DFT results

Q: What does r2SCAN give for orthorhombic Fe6Mo2P3 (Pmmn, no. 59)?
A: The atomic volume is 12.1 Å^3/atom.

Task: estimate the r2SCAN result for Sr3YAl8 (R3m).
Answer: atomic volume 22.5 Å^3/atom